Crystal; Symmetry; Functional; Result
PtSi2; Fm-3m; PET-OMAD-S (machine-learned potential); "unit cell volume 190.3 Å³; number of formula units Z 4; volume per atom 15.86 Å³"
Pd3RuO8 (palladium ruthenium oxide); R-3m; DFT-r2SCAN; unit cell volume (hexagonal axes, Z = 3) 475.6 Å³